crystal, symmetry, functional, result
RuSrP, "P4/nmm, No. 129", r2SCAN+SOC, volume of the conventional unit cell (Z = 2) 146.6 Å³
L12 PtNi3, -, DFT (PBEsol), unit cell volume (4 atoms) 46.68 Å³; volume per atom 11.67 Å³
Ge2N2O, "Cmc2_1, No. 36", SevenNet-0 (machine-learned potential), unit cell volume (20 atoms) 286.1 Å³
Mg2CaSrSi2, "Pmn2_1, No. 31", r2SCAN meta-GGA, cell volume V 288.2 Å³; number of formula units Z 2; volume per atom 24.02 Å³